Computed values

Calculations on intermetallic MoCo₃Ni₄ (space group I4/mmm, #139) with HISS yield a net moment of 8.23 μB/formula unit.
Calculations on SiO(NO3)2 (space group Fmmm) with r²SCAN+rVV10 yield a net moment of 0.00 μB/formula unit.
Calculations on BaSr₂FeO₅ (barium strontium iron oxide) (space group Immm, #71) with HSE06 yield a net moment of 4.00 μB/formula unit.
With optB86b-vdW, we obtain for Ba4CuGaN4 (space group Cmmm) a net moment of 0.00 μB/formula unit.
With PBE, we obtain for intermetallic ZnMn₅Ir₂ (space group Amm2, #38) (remark: doubtful; another spin order may be lower) a net moment of 5.84 μB/formula unit.
With PBEsol, we obtain for TiNbO₄ (titanium niobium oxide) (space group I4̄m2, #119) a net moment of 0.60 μB/formula unit.
With r²SCAN+D3(BJ), we obtain for CdVO₃ (cadmium vanadium oxide) (space group Pnma, #62) a net moment of 1.0 μB/formula unit.
Calculations on intermetallic FeIr₂Rh (space group I4̄m2, #119) with HISS (remark: other calculations of this phase find no net moment) yield a net moment of 4.03 μB/formula unit.
Calculations on LiCaYMg₃N₄ (space group Pc, #7) with r²SCAN+rVV10 yield a net moment of 0.00 μB/formula unit.
With AM05, we obtain for intermetallic Co₂PdNi₉ (space group P4/mmm, #123) a net moment of 9.59 μB/formula unit.
Calculations on SbAsTeSeS (space group P2₁/c, #14) with HSE06+D3 yield a net moment of 0.00 μB/formula unit.
Calculations on BeBr₂ (beryllium bromide) (space group Ibam, #72) with HSE06+D3 yield a net moment of 0.00 μB/formula unit.